Computed values

crystal  case  theory  remark  result
amorphous SiNO (atomic ratio Si:N:O = 36.4:18.2:45.5)  oxygen vacancy (V$_{\mathrm{O}}$), mean of the individual site values  DFT-HSE06  this method missed its lab check in oxides; a learned potential made the glass; HSE06 spreads holes too much in silica  vertical charge transition level above the VBM, charge +2 to +1 3.79 eV; vertical transition level (+2 → +1), depth below the conduction band minimum 1.67 eV; vertical charge transition level above the VBM, charge +1 to 0 2.10 eV; vertical transition level (+1 → 0), depth below the conduction band minimum 3.44 eV; vertical charge transition level above the VBM, charge -1 to 0 2.79 eV; vertical transition level (-1 → 0), depth below the conduction band minimum 2.64 eV
amorphous HfAl2O5  Ta on Hf's site, mean over sites  DFT-HSE06  this method missed its lab check; a learned potential made the glass  vertical charge transition level above the VBM, charge +1 to 0 5.46 eV; vertical transition level (+1 → 0), depth below the conduction band minimum 0.27 eV; vertical charge transition level above the VBM, charge 0 to +1 3.06 eV; vertical transition level (0 → +1), depth below the conduction band minimum 2.67 eV; vertical charge transition level above the VBM, charge -1 to 0 3.59 eV; vertical transition level (-1 → 0), depth below the conduction band minimum 2.14 eV
amorphous Si3N4  H on N's site, mean over sites  DFT-HSE06  this method missed its lab check in oxides; a learned potential made the glass; only 1 of 6 sites gave a value  vertical charge transition level above the VBM, charge 0 to +1 -0.25 eV; vertical transition level (0 → +1), depth below the conduction band minimum 4.39 eV; vertical charge transition level above the VBM, charge 0 to -1 4.60 eV; vertical transition level (0 → -1), depth below the conduction band minimum -0.12 eV
amorphous LaAlO (atomic ratio La:Al:O = 20:20:60)  fluorine in an interstitial position (F$_{\mathrm{i}}$), mean of the individual site values  DFT-HSE06  this method missed its lab check; a learned potential made the glass; only 1 of 6 sites gave a value  vertical charge transition level above the VBM, charge -1 to 0 0.05 eV; vertical transition level (-1 → 0), depth below the conduction band minimum 5.32 eV
amorphous LaO (atomic ratio La:O = 40:60)  substitutional carbon impurity at the oxygen site (C$_{\mathrm{O}}$), mean of the individual site values  DFT-HSE06  this method missed its lab check; a learned potential made the glass  vertical charge transition level above the VBM, charge 0 to +1 2.26 eV; vertical transition level (0 → +1), depth below the conduction band minimum 2.52 eV; vertical charge transition level above the VBM, charge -1 to 0 1.85 eV; vertical transition level (-1 → 0), depth below the conduction band minimum 2.93 eV; vertical charge transition level above the VBM, charge -1 to -2 4.13 eV; vertical transition level (-1 → -2), depth below the conduction band minimum 0.64 eV
amorphous SrTiO3  interstitial C, mean over sites  DFT-HSE06  this method missed its lab check; a learned potential made the glass; only 2 of 6 sites gave a value  vertical charge transition level above the VBM, charge +2 to +1 4.52 eV; vertical transition level (+2 → +1), depth below the conduction band minimum 0.20 eV; vertical charge transition level above the VBM, charge -3 to -2 1.88 eV; vertical transition level (-3 → -2), depth below the conduction band minimum 3.02 eV; vertical charge transition level above the VBM, charge -3 to -4 4.44 eV; vertical transition level (-3 → -4), depth below the conduction band minimum 0.46 eV
amorphous ZrO (atomic ratio Zr:O = 33.3:66.7)  substitutional gold impurity at the zirconium site (Au$_{\mathrm{Zr}}$), mean of the individual site values  DFT-HSE06  this method missed its lab check; a learned potential made the glass  vertical charge transition level above the VBM, charge -2 to -3 4.34 eV; vertical transition level (-2 → -3), depth below the conduction band minimum 0.87 eV; vertical charge transition level above the VBM, charge -3 to -2 1.16 eV; vertical transition level (-3 → -2), depth below the conduction band minimum 4.05 eV
amorphous AlSiO (atomic ratio Al:Si:O = 25:12.5:62.5)  substitutional chromium impurity at the aluminum site (Cr$_{\mathrm{Al}}$), mean of the individual site values  DFT-HSE06  this method missed its lab check; a learned potential made the glass; HSE06 spreads holes too much in silica; often inside a band  vertical charge transition level above the VBM, charge 0 to +1 0.03 eV; vertical transition level (0 → +1), depth below the conduction band minimum 5.71 eV
amorphous SiO2  Al on Si's site, mean over sites  DFT-HSE06  this method missed its lab check; a learned potential made the glass; HSE06 spreads holes too much in silica  vertical charge transition level above the VBM, charge 0 to -1 3.62 eV; vertical transition level (0 → -1), depth below the conduction band minimum 3.87 eV; vertical charge transition level above the VBM, charge -1 to 0 0.71 eV; vertical transition level (-1 → 0), depth below the conduction band minimum 6.78 eV
amorphous ZrSiO (atomic ratio Zr:Si:O = 16.7:16.7:66.7)  substitutional iron impurity at the silicon site (Fe$_{\mathrm{Si}}$), mean of the individual site values  DFT-HSE06  this method missed its lab check; a learned potential made the glass; only 3 of 6 sites gave a value  vertical charge transition level above the VBM, charge +1 to 0 2.70 eV; vertical transition level (+1 → 0), depth below the conduction band minimum 2.85 eV
amorphous AlO (atomic ratio Al:O = 40:60)  titanium in an interstitial position (Ti$_{\mathrm{i}}$), mean of the individual site values  DFT-HSE06  this method missed its lab check; a learned potential made the glass  vertical charge transition level above the VBM, charge 0 to +1 2.78 eV; vertical transition level (0 → +1), depth below the conduction band minimum 2.62 eV
amorphous AlMgO (atomic ratio Al:Mg:O = 28.6:14.3:57.1)  substitutional silicon impurity at the aluminum site (Si$_{\mathrm{Al}}$), mean of the individual site values  DFT-HSE06  this method missed its lab check; a learned potential made the glass; only 2 of 6 sites gave a value  vertical charge transition level above the VBM, charge 0 to +1 2.49 eV; vertical transition level (0 → +1), depth below the conduction band minimum 2.72 eV